Simulation summary

Crystal; Space group; Functional; Result
CdZn3Se2Te2; Pm; SevenNet-0 (machine-learned potential); unit cell volume (8 atoms) 223.5 Å³
rock-salt SrS; Fm-3m, no. 225; PBE+D3; "volume of the unit cell 217.2 Å³; number of atoms in the cell 8"
Cd2 Fe1 O6 Sb1; R3, no. 146; r²SCAN+U; "cell volume (hexagonal axes) 371.4 Å³; number of formula units Z 3"
Al1 Ni3 Zn2; P-3m1, no. 164; GGA-PBE; "unit cell volume 72.54 Å³; number of atoms in the cell 6; volume per atom 12.09 Å³"
Cs1 Mg1 O4 Sn1 Tl1; R3, no. 146; HSE; volume of the conventional unit cell (hexagonal axes, 24 atoms) 459.1 Å³
Al2 Ba1 In2; I4/mmm, no. 139; r²SCAN+rVV10; cell volume (Z = 2) 262.6 Å³
Cr; P6_3/mmc, no. 194; MS0; "unit-cell volume (4 atoms) 46.01 Å³; volume per atom 11.50 Å³"
SiC; P-6m2; GGA-PBEsol; "unit cell volume 17.86 Å³; number of formula units Z 1"
Co3 S1 Se1 Sn2; R3m, no. 160; GGA-PBEsol; "unit cell volume (hexagonal axes) 325.4 Å³; number of formula units Z 3"
CdI2-type SnSe2; -; PBE+D3(BJ); volume of the unit cell (Z = 1) 76.79 Å³
Ca3 Mg1 O3 S1; Amm2, no. 38; MACE-MPA-0 (machine-learned potential); volume of the unit cell (Z = 2) 243.3 Å³
HfTa2TiO8; Cmm2; SevenNet-l3i5 (machine-learned potential); "unit cell volume 288.4 Å³; number of formula units Z 2"
Na2 P1 Se4 Tl1; I-42m, no. 121; HSE; volume of the conventional unit cell (Z = 2) 461.4 Å³
Ge1 S1 Th1; I4/mmm, no. 139; PET-MAD-S 1.6 (machine-learned potential); "unit cell volume (12 atoms) 269.2 Å³; volume per atom 22.43 Å³"
Al3 Au1 Rh2 Zr3; P-62m, no. 189; r²SCAN; "unit cell volume 158.8 Å³; number of formula units Z 1"
Cd1 La1 O1 Sb1; P4/nmm, no. 129; r²SCAN; "unit-cell volume (8 atoms) 185.2 Å³; volume per atom 23.15 Å³"
As1 B3 In1 N3; P3m1, no. 156; r²SCAN; cell volume (8 atoms) 98.04 Å³
ordered Zr3Si2Se0.25S0.75; P-1, no. 2; r²SCAN; "unit-cell volume (48 atoms) 861.1 Å³; volume per atom 17.94 Å³"
MgSc3O; Pm-3m; HSE; "unit cell volume 89.65 Å³; number of formula units Z 1"
P5 Y6; C2/m, no. 12; r²SCAN+rVV10; "cell volume V 534.6 Å³; number of atoms in the cell 22; volume per atom 24.30 Å³"
I1 Li7 N2; Fd-3m, no. 227; r²SCAN; unit cell volume (Z = 8) 1070 Å³
Sr2AgAuO4; C2/m; GGA-PBEsol; "volume of the conventional unit cell 245.0 Å³; number of atoms in the cell 16"
Ti3Sn; Pmmn; PET-MAD-S 1.6 (machine-learned potential); volume of the unit cell (8 atoms) 143.7 Å³
Ag4 Al2 Y1; I4/mmm, no. 139; r²SCAN; "cell volume V 255.8 Å³; number of atoms in the cell 14"
NaAg3O4; Pm-3n; r²SCAN; "unit cell volume (16 atoms) 202.6 Å³; volume per atom 12.66 Å³"
Hg2Cd2Se2TeS; P1; DFT-LDA; "unit-cell volume 220.4 Å³; number of atoms in the cell 8; volume per atom 27.55 Å³"
Ca1 Li2 O4; C2/m, no. 12; r²SCAN+rVV10; "unit-cell volume 142.1 Å³; number of formula units Z 2; volume per atom 10.15 Å³"
C2 S1 Sc4 Se1; P-6m2, no. 187; GGA-PBEsol; "volume of the conventional unit cell 122.8 Å³; number of formula units Z 1"
Ru1 Sc2 Si2; C2/m, no. 12; r²SCAN; unit cell volume (Z = 4) 343.0 Å³
Co3 Fe2 Mn5; P4/mmm, no. 123; GGA-PBEsol; unit cell volume (Z = 1) 109.1 Å³
In1 Pd2; P6_3/mmc, no. 194; GGA-PBE; "volume of the unit cell 103.7 Å³; number of atoms in the cell 6; volume per atom 17.28 Å³"
Al1 As3 Ba3; Pnma, no. 62; r²SCAN+rVV10; "unit cell volume 893.2 Å³; number of atoms in the cell 28"